Compound  Space group  Functional  Remark  Result
Ga2 Ir1 Pd2  #65  r2SCAN meta-GGA  -  volume of the conventional unit cell 147.4 Å³; number of formula units Z 2
Na2CdPbO4  I-42m  SevenNet-0 (machine-learned potential)  -  unit-cell volume (16 atoms) 277.6 Å³; volume per atom 17.35 Å³
neodymium oxybromide (NdOBr)  #129  r2SCAN+rVV10  -  volume of the conventional unit cell 122.4 Å³; number of atoms in the cell 6
Fe5 In2 Ti6  #65  r2SCAN meta-GGA  -  unit cell volume (26 atoms) 397.5 Å³
Cd3 Hg2 S5  #44  PET-MAD-S 1.6 (machine-learned potential)  -  unit cell volume 513.7 Å³; number of formula units Z 2
Rb2PbCl6  Fm-3m  r2SCAN meta-GGA  -  cell volume (Z = 4) 1091 Å³
CsLaCdSe3  Cmcm  PET-OMat-S (machine-learned potential)  -  cell volume V 852.2 Å³; number of formula units Z 4
Sb3 Sc4 Se1  #65  r2SCAN meta-GGA  -  cell volume V (16 atoms) 387.2 Å³
Al3 In1 P4  #121  DFT (PBEsol)  -  unit cell volume 344.0 Å³; number of formula units Z 2
L21 Fe2VAl  -  r2SCAN meta-GGA  -  unit cell volume (16 atoms) 181.1 Å³
Co1 Ga1 O6 Sr1  #162  DFT (PBEsol)  -  unit cell volume 227.1 Å³; number of atoms in the cell 18
Ga6 La3 Sc4 Y2  #22  PET-MAD-S 1.6 (machine-learned potential)  -  unit-cell volume 1513 Å³; number of formula units Z 4
Ag1 La1 O2  #194  DFT (PBEsol)  -  cell volume (8 atoms) 151.2 Å³
Al3 C3 Sc1  #166  r2SCAN+rVV10  -  conventional cell volume (hexagonal axes) 488.0 Å³; number of atoms in the cell 42; volume per atom 11.62 Å³
Bi2 Mg1 O6  #12  CHGNet 0.3.0+D3(BJ) (machine-learned potential)  -  cell volume 254.4 Å³; number of formula units Z 2
Cd1 Pb2 Se2 Te1  #164  HSE06 hybrid DFT  -  unit cell volume 172.1 Å³; number of formula units Z 1
low cristobalite (silica)  -  MACE-MPA-0 (machine-learned potential)  -  volume of the conventional unit cell 186.1 Å³; number of atoms in the cell 12
Bi1 K2 Li4 Sb1  #25  PBEsol+D3(BJ)  doubtful: it relaxed to a cell whose proportions differ from the given one's by over 8%  unit cell volume 198.9 Å³; number of atoms in the cell 8
Ni2Ag2In5Bi  P3m1  PET-OMat-S (machine-learned potential)  -  volume of the conventional unit cell (10 atoms) 217.9 Å³; volume per atom 21.79 Å³
Co2 P1 Sb1  #187  DFT-LDA  -  unit-cell volume 55.12 Å³; number of formula units Z 1
C3 In3 Lu1  #194  r2SCAN meta-GGA  -  unit-cell volume (14 atoms) 223.6 Å³
Ce1 N2 Sr1  #166  r2SCAN meta-GGA  -  cell volume V (hexagonal axes) 205.7 Å³; number of formula units Z 3
C11b Hf2Cu  -  revTPSS  -  volume of the conventional unit cell (Z = 2) 108.5 Å³; volume per atom 18.08 Å³
Li1 O4 Rb1 W1  #159  vdW-DF-cx  -  unit cell volume (Z = 2) 257.4 Å³; volume per atom 18.39 Å³